Compound; Space group; Case; Functional; Remark; Result
Mg3V2O8; R-3m; O vacancy, site 18h at 0.15 0.85 0.58; r2SCAN with HSE06 band edges; further charges may be stable; "(0/+) donor level above the valence band 3.71 eV; (0/+) donor level below the conduction band 1.27 eV"
Y₂Sc₂CAs₂; I4/mmm; -; PET-OMAD-S (machine-learned potential); -; minimum optical phonon frequency ω_min at the Γ point (imaginary modes negative) 93.20 1/cm
MnCu₄Ga; Cmmm; -; r2SCAN; -; "L* 78; redness (a*) 5; b* (CIELAB color) 6; metric chroma C*_ab 8"
germanium selenide (GeSe); R3̄m; at 300 K; r2SCAN+rVV10; -; "phonon frequency below which 50% of the heat is carried for a grain size of 100 nm 63 1/cm; phonon frequency below which 90% of the heat is carried for a grain size of 100 nm 112 1/cm"
BiRhS2; P3m1; -; r2SCAN+rVV10; -; ΔH_f -0.46 eV/atom
RhPt₂Zn₈; Immm; -; r2SCAN; -; "n(Rh 4d) per atom summed over filled states 8.8; Rh 4d-band center vs. E_F (occupied states) -2.52 eV; n(Pt 5d) per atom summed over filled states 9.4; Pt 5d-band center vs. E_F (occupied states) -3.67 eV; n(Zn 3d) per atom summed over filled states 10; Zn 3d-band center vs. E_F (occupied states) -7.58 eV"
carbon ditelluride (CTe₂); Pnma; -; HSE06+D3(BJ); -; electron effective mass m* 0.79 m₀
HgCd2Te3; Cmc21; electrons; HSE06 + spin-orbit coupling; -; "Seebeck coefficient at 600 K and a carrier concentration of 1e+18 cm⁻³ -252 μV K⁻¹; Seebeck coefficient at 600 K and a carrier concentration of 1e+19 cm⁻³ -100 μV K⁻¹"
PdSiSe₃; C2/m; at 600 K; r2SCAN+rVV10; -; "intragrain lattice thermal conductivity along a for a grain size of 100 nm 0.39 W/m·K; lattice thermal conductivity κ_L of an individual 100 nm crystallite along the b axis 8.3 W/m·K; c-axis lattice thermal conductivity of a single 100 nm grain 0.48 W/m·K"
La2SiO4Se; Pbcm; O vacancy, site 8e at 0.23 0.58 0.03; r2SCAN with HSE06 band edges; -; "E_ZPL (electron capture, initial charge +2) 2.63 eV; relaxation energy E_rel (electron capture, initial charge +2) 1.64 eV; mean energy of the phonons coupled to electron capture by a center of charge +2 20 meV; lower limit on the Huang–Rhys factor for electron capture by a center of charge +2 81.8; classical electron capture barrier for charge state +2 0.15 eV; PL band maximum ħω_max for radiative capture of a CBM electron in charge state +2 1.00 eV"
Sr₄GeN₄; C2/c; -; r2SCAN; -; ΔH_f -0.77 eV/atom
platinum tetrafluoride (PtF₄); Fdd2; CB electrons; HSE06 + spin-orbit coupling; The electrons are so heavy that they may hop rather than move in bands, which the calculation assumes; "maximum PF/τ at 300 K 17 ×10¹⁰ W/(m K² s); maximum PF/τ at 600 K 21 ×10¹⁰ W/(m K² s); maximum PF/τ at 900 K 20 ×10¹⁰ W/(m K² s)"
HgMoAsPSe2; P3m1; no spin; r2SCAN+rVV10; -; calculated minimum direct band gap 1.13 eV
MgPb₃S₃Se; R3m; +4.5% biaxial strain in the (0001) plane; HSE06; -; "lowest photon energy hν with α ≥ 10 μm⁻¹ 2.363 eV; R at 589 nm 36.84 %; index of refraction at 589 nm 4.081; extinction coefficient at 589 nm 0.162; index of refraction at 193 nm 1.051; extinction coefficient at 193 nm 1.676"
Na₃Tl₃GeI₈; R3̄m; -; r2SCAN+rVV10; -; "largest phonon frequency in the Brillouin zone 170 1/cm; maximum ω_LO(Γ) 170 1/cm; first moment of the normalized phonon density of states 74 1/cm; Debye temp. (from avg. phonon frequency) 141 K; max. phononic bandgap width 13 1/cm; ZPE 13.7 meV atom⁻¹"
BaYBi; I4/mmm; (001) facet, 9.1 Å film; PET-OMAD-S (machine-learned potential); -; surface energy σ 0.17 J/m2
Hf₂TiSe₄Te₂; C2/m; isolated sheet, 1 layer; r2SCAN+D3(BJ); -; ΔH_f -1.17 eV/atom
ReSSe; P3m1; -; rVV10; -; ΔH_f -0.19 eV/atom
Na2BaThF8; C2; -; r2SCAN; -; "E_hull 13 meV atom⁻¹; cohesive energy of the solid 5.34 eV/atom; D_calc 4.83 g/cc; spin-orbit-corrected formation energy per atom -3.911 eV/atom"
Sc₅Si₃; I4/mcm; -; r2SCAN; -; "n(Sc 3d) per atom summed over filled states 1.9; Sc 3d-band center vs. E_F (occupied states) -1.65 eV; n(Si 3p) per atom summed over filled states 3.4; Si 3p-band center vs. E_F (occupied states) -2.65 eV"
ScBrCl; P6₃mc; -; r2SCAN+rVV10; the magnetic order is undecided; "maximum local magnetic moment 0.51 μB; volume magnetization μ_0M 0.00 T; energy gain of the FM state over the most stable alternative spin configuration -1 meV per magnetic atom"
MnIr₅; P2/m; -; r2SCAN; metallic, and in good metals electrons carry most of the heat; "κ_e at 300 K (Wiedemann–Franz, PBEsol) 56 W/m·K; ratio of bulk to shear moduli (K/G) 1.61; longitudinal acoustic velocity 5.35 km s⁻¹; transverse sound velocity 3.12 km s⁻¹; average elastic wave velocity v_m 3.46 km s⁻¹; Debye temperature θ_D 427 K; lower limit of lattice thermal conductivity 1.1 W/m·K"
Ba3Zn2Ga3; C2/m; -; r2SCAN; -; calculated energy gap 0.00 eV
La₃Ga₂; I4/mmm; -; PBEsol; -; minimum optical phonon frequency ω_min at the Γ point (imaginary modes negative) 45.97 1/cm
sodium arsenide (Na₃As); P6₃/mmc; -; r2SCAN; -; static relative permittivity 13.0
CuTi₈N₇; P4₃32; -; r2SCAN; -; magnetic moment per atom 0.00 μ_B/atom
Li₃CaReN₃; R3̄; -; r2SCAN; -; "effective mass of electrons in the (001) plane 0.96 m₀; electron effective mass m_e* along the c direction 1.1 m₀"
phosgenite (lead chlorocarbonate); -; -; r2SCAN; -; ΔH_f -1.47 eV/atom
HoPtIn; P6̄2m; -; r2SCAN; -; "Drude plasma energy ħΩ_p 3.90 eV; root-mean-square Fermi velocity 3.85 ×10⁵ m/s; ρ_0 × λ 15.5 ×10⁻¹⁶ Ω m²; smallest intraband plasma frequency 3.16 eV; largest principal plasma frequency 5.07 eV; ρλ product along the best axis 9.33 ×10⁻¹⁶ Ω m²"
Y₂Pd₃Ga₄Al; P4̄m2; -; r2SCAN; -; "ε″ (interband, 0.5 eV) 63; ε″ (interband, 0.75 eV) 52; ε″ (interband, 1 eV) 33; ε″ (interband, 1.25 eV) 22; ε″ (interband, 1.5 eV) 16; ε″ (interband, 2 eV) 12"
La₈As₃PSe₄; R3̄m; -; r2SCAN+rVV10; -; "dip position in the reflection spectrum 390 nm; reflectance R(λ_dip) 24 %"
CaIr2Al2; P4/mbm; -; r2SCAN; -; "Drude plasma energy ħΩ_p 4.79 eV; root-mean-square Fermi velocity 7.14 ×10⁵ m/s; ρ_0 × λ 16.0 ×10⁻¹⁶ Ω m²; smallest intraband plasma frequency 4.30 eV; largest principal plasma frequency 5.02 eV; ρλ product along the best axis 15.4 ×10⁻¹⁶ Ω m²"